Calculated properties

compound & space group & system & method & remark & result \\
\hline
MgRh2Si & Fm-3m & - & OFR2 & - & density of states N(E) averaged over approximately EF ± 0.4 eV 0.364 states/eV per atom \\
melilite-type Ba2CuGe2O7 & - & - & r2SCAN & - & phonon contribution to the Helmholtz free energy (T = 50 K) 60 meV/atom; phonon contribution to the Helmholtz free energy (T = 100 K) 57 meV/atom; phonon contribution to the Helmholtz free energy (T = 200 K) 43 meV/atom; phonon contribution to the Helmholtz free energy (T = 298 K) 21 meV/atom; phonon contribution to the Helmholtz free energy (T = 600 K) -83 meV/atom; phonon contribution to the Helmholtz free energy (T = 1000 K) -277 meV/atom \\
(Nb2O5)0.308(Ta2O5)0.231(TiO2)0.462 glass & - & - & r2SCAN+rVV10 & a learned potential made the glass & mass density (ρ) 5.34 g cm⁻³ \\
SrIn2Ag3 & P6/mmm, #191 & - & PBEsol & - & bulk modulus K 64 GPa \\
Mg2GeO4 (magnesium orthogermanate) & Pnma, #62 & N(O) center, multiplicity 4, Wyckoff letter c, fractional position 0.41, 0.25, 0.29 & r2SCAN with HSE06 band edges & - & zero-phonon transition energy for hole capture by the q = -1 defect 2.77 eV; Franck–Condon relaxation energy on hole trapping by the -1 charge state 1.09 eV; ⟨ħω⟩ (h⁺ capture, initial q = -1) 65 meV; lower bound on the electron–phonon coupling strength (Huang–Rhys S) for hole capture at defect charge -1 16.7; classical barrier height Eb for nonradiative h⁺ capture at q = -1 0.65 eV; Eem (radiative h⁺ capture, initial charge -1) 1.68 eV \\
AgN3O4 & Pbca, #61 & - & r2SCAN & - & CBM effective mass 6.40 m₀ \\
RbLiCaBr4 & P2_1/m, #11 & - & r2SCAN+rVV10 & - & VB1–VB2 splitting 0.10 eV \\
Pt2CuSn & I4/mmm, #139 & - & r2SCAN & - & CIELAB lightness 75; a* coordinate in CIELAB color space 2; b* value 0.00; C*ab 2 \\
NaAgTlAlS4 & I-4 & - & mBJ & - & reciprocal of the direction-averaged inverse hole effective mass 1.815 m₀ \\
NbW2Cr & F-43m & - & r2SCAN & - & cell volume per atom 15.3 Å³/atom \\
CaLa2Ni8Pt & R-3m, #166 & - & r2SCAN & - & cell volume per atom 15.4 Å³/atom \\
AgHg2AlS4 & I-42m, #121 & Cd(Ag) center, substituted fraction x = 1/5 & r2SCAN & - & ΔE_sub -0.20 eV \\